DFT results

hexagonal CuScSi [P6_3/mmc, no. 194]
functional: rSCAN
calculated bandgap energy: 0.0 eV

tetragonal Ag2CdSnTe4 [I-42m, no. 121], at 300 kelvin
functional: r²SCAN+rVV10
phonon thermal conductivity along the a axis: 0.98 W/(m·K)
κL,b: 0.98 W/(m·K)
lattice thermal conductivity κl in the c direction: 0.84 W/(m·K)